Calculated properties

Calculations on CaBi2O4 in Fdd2 with HSE06 yield a calculated minimum vertical band gap of 2.235 eV and a harmonic mean of the directional hole effective masses of 0.595 m_0. Calculations on cubic BiCo6La12 in No. 204 with r2SCAN yield a magnetization of 0.012 T and a P(EF) of 1 %. Calculations on tetragonal Al3MnRh2 in No. 123 (ε_biax = +3% in the (110) plane, all other strains zero) with PBEsol yield a total magnetic moment per atom of 0.32 μ_B/atom. With r²SCAN shifted to the HSE06 gap, we obtain for NaTaTeO6 in P-31c a no(589 nm) of 1.97 and a nc(589 nm) of 1.80. Calculations on K3Mn4F12 in Im-3m with r²SCAN+U yield a CIE L* of 5, an a* of -2, a CIELAB b* (+ yellow, − blue) of -13 and a chroma in the CIE L*a*b* colour space of 13. With r2SCAN, we obtain for tetragonal GaSn2Zr5 in No. 140 a ΔEf of -0.64 eV atom⁻¹. With r²SCAN+U+rVV10, we obtain for orthorhombic Br6NaO2W2 in No. 44 a ΔEf of -1.20 eV atom⁻¹. With HSE12s, we obtain for the (110) surface of ScZrP2 in P4/mmm (5.2 Å film) (remark: doubtful: it includes the strain energy of another functional's geometry) a surface energy per unit area of 0.86 J/m².